First-principles data

Task: estimate the r2SCAN result for tetragonal ScNiIr2 in P4/mmm, No. 123.
Answer: bulk modulus 229 GPa

Q: What does r2SCAN give for hexagonal ErNi4B in P6/mmm, No. 191?
A: The bulk modulus is 180 GPa.

Task: estimate the MACE-MPA-0 (machine-learned potential) result for orthorhombic GeSiO4 in Cmmm, No. 65.
Answer: bulk modulus 246 GPa

Q: What does r2SCAN give for cubic Y6Mg23Ga in Fm-3m, No. 225?
A: The bulk modulus is 44 GPa.

In experiments on ZnWO4 (wolframite, P2/c), the bulk modulus is 145 GPa.
Q: What does r²SCAN+rVV10 give for monoclinic ZnWO4 in C2/c, No. 15?
A: The bulk modulus is 68 GPa.

Task: estimate the r2SCAN result for tetragonal La4AgGa3 in P4/mmm, No. 123.
Answer: bulk modulus 55 GPa

Task: estimate the r2SCAN result for rhombohedral KBa3IrO6 in R-3c, No. 167.
Answer: bulk modulus 80 GPa

Q: What does r²SCAN+rVV10 give for monoclinic AgMgGaTe3 in Cc, No. 9?
A: The bulk modulus is 44 GPa.

Task: estimate the rVV10 result for TiMo2S2Se4 in P3m1 (at 0.5 GPa).
Answer: bulk modulus 50 GPa

Q: What does r²SCAN+rVV10 give for tetragonal Cs2PdI2Br4 in I4/mmm, No. 139?
A: The bulk modulus is 18 GPa.

Task: estimate the r2SCAN result for SrLa2Cu6 in P6/mmm.
Answer: bulk modulus 64 GPa

Q: What does r2SCAN give for orthorhombic Ti3Sn7O20 in Cmmm, No. 65?
A: The bulk modulus is 216 GPa.